First-principles data

* monoclinic B3N4Sc (space group Pm, No. 6): sX-LDA unit-cell volume 63.03 Å³, number of atoms in the cell 8, volume per atom 7.879 Å³